With DFT-r2SCAN, we obtain for Ni4 Sc1 Sn1 (space group F-43m) a 5p orbital population per Sn atom (occupied states) of 3.1 and a tin 5p band centre (filled states only, Fermi level at zero) of -4.24 eV. Calculations on Pt1 Sb1 Te4 (space group P2/m) with r²SCAN+rVV10 yield a 5d orbital population per Pt atom (occupied states) of 8.8, a platinum 5d band centre (filled states only, Fermi level at zero) of -4.14 eV, a 5s orbital population per Sb atom (occupied states) of 1.8, an antimony 5s band centre (filled states only, Fermi level at zero) of -9.44 eV, a 5p orbital population per Sb atom (occupied states) of 2.9 and a 5s orbital population per Te atom (occupied states) of 1.9. Calculations on V2B (space group Fddd) with DFT-r2SCAN yield a 3d orbital population per V atom (occupied states) of 3.9, a vanadium 3d band centre (filled states only, Fermi level at zero) of -1.96 eV, a 2p orbital population per B atom (occupied states) of 2.7 and a boron 2p band centre (filled states only, Fermi level at zero) of -3.48 eV. Calculations on Te4 V1 Zr2 (space group C2/m) with r²SCAN+rVV10 yield a 5p orbital population per Te atom (occupied states) of 4.4 and a tellurium 5p band centre (filled states only, Fermi level at zero) of -3.62 eV.